Computed values

Q: What does PET-OMat-S+D3(BJ) (machine-learned potential) give for ordered In₀.₂₅Al₀.₇₅As (space group I4̄2m)?
A: The cell volume (16 atoms) is 384.6 Å³.

Q: What does PBE give for NaLaHf₂Se₆ (space group Amm2)?
A: The volume of the unit cell is 573.4 Å³, the number of formula units Z is 2 and the volume per atom is 28.67 Å³.

Task: estimate the r2SCAN result for Zr₆Fe₁₆Si₇ (space group I4/mmm).
Answer: volume of the conventional unit cell 790.0 Å³ and number of atoms in the cell 58

Task: estimate the r2SCAN result for Hf5MnSn2 (space group I4/mcm).
Answer: unit cell volume (32 atoms) 669.4 Å³ and volume per atom 20.92 Å³